According to r2SCAN, SrAg5Sn2 [No. 71] has a states at the Fermi level of 0.38 per eV per atom.
At the r2SCAN level, AgCu7F12 [No. 204] shows a magnetisation of 0.20 T and a spin polarisation at Fermi level of -100 %.
According to r2SCAN+rVV10, Nb2CSb2 [No. 166] has an electrons per atom (filled shells, Sb 5p) of 3.2 and a band centre from the Fermi level (filled shells, Sb 5p) of -3.01 eV.
According to r2SCAN+rVV10, β-W (111) on orthorhombic FeAl6 (001) has a work of separation of 5.05 J/m², a shortest distance across of 2.44 Å and a contact potential of -0.00237 eV.
According to r2SCAN+rVV10 with HSE06 band edges, Mo_As in Ba(AsF6)2 [No. 1] (1a site, fractional coordinates 0.49, 0.54, 0.26, growth limit where the defect forms most readily) has a formation energy with Fermi level at valence band top (charge +1) of -3.56 eV, a formation energy with Fermi level at valence band top (charge 0) of 0.45 eV and a formation energy with Fermi level at valence band top (charge -1) of 6.96 eV.
According to PET-OMat-S (machine-learned potential), Mg2HgN2 [No. 139] has a shear modulus (Hill average) of 55.89 GPa, a Young's modulus (Hill average) of 142.1 GPa, an elastic constant C11 of 216.9 GPa, an elastic constant C12 of 16.46 GPa, an elastic constant C13 of 42.37 GPa and an elastic constant C33 of 317.6 GPa.
At the r2SCAN level, SrLaAu3 [No. 63] shows a mean Bader charge (Sr) of 1.47 e, a mean Bader charge (La) of 1.56 e and a mean Bader charge (Au) of -1.01 e.
At the r2SCAN with spin–orbit coupling level, V4Cr3Al [No. 123] shows a magnetic anisotropy constant of 0.097 MJ/m³ and a magnetic anisotropy energy of 0.0090 meV per magnetic atom.
According to r2SCAN+rVV10, HfCuBi [I4/mmm] has a field gradient Vzz (Hf) of 5.60 ×10²¹ V/m², a field gradient's asymmetry (Hf) of 0.00, a quadrupole coupling size (Hf) of 457 MHz, a highest NQR line (Hf) of 97.9 MHz, a field gradient Vzz (Cu) of 0.95 ×10²¹ V/m² and a field gradient's asymmetry (Cu) of 0.00.
At the r2SCAN with HSE06 band edges level, Co_Sc in Y5ScN6 [No. 12] (in the growth environment that most promotes this defect) (remark: further charges may be stable) shows a formation energy with Fermi level at valence band top (charge +1) of 2.48 eV, a formation energy with Fermi level at valence band top (charge 0) of 2.81 eV, a formation energy with Fermi level at valence band top (charge -1) of 3.44 eV and a formation energy with Fermi level at valence band top (charge -2) of 4.61 eV.
At the r2SCAN level, Cs6OTe2 [No. 225] shows a lowest optical phonon at the zone centre (negative if imaginary) of 22.98 cm⁻¹, a mean electronic relative permittivity of 4.105, a long-wavelength refractive index (mean over directions) of 2.026 and a birefringence (extraordinary less ordinary index) of 0.000.
At the SevenNet-0 (machine-learned potential) level, NiCu5Pd3 [No. 44] shows a bulk modulus of 163 GPa.
At the r2SCAN level, Zr2Fe3Si [No. 194] shows a mean energy of a set of vacancies of 2.81 eV.
According to r2SCAN, the (100) surface of MgSiO3 [P-1] has a surface energy of 0.55 J/m2.
According to r2SCAN+D4, GeAs2Te4 [No. 166] has a volume of 27.6 Å³/atom.
According to r2SCAN with HSE06's shift, amorphous Sb59Te30S11 (remark: a learned potential made the glass) has a refractive index at 1550 nm of 5.625.